r2SCAN predicts that W3Ag (Pm-3m) has a volume of 16 Å³ per atom.

r2SCAN+rVV10 gives KBiSe2 (Fdd2) a density of 5.32 g/cm³, an energy above competing phases of 64 meV/atom and a cohesive energy of 3.08 eV/atom.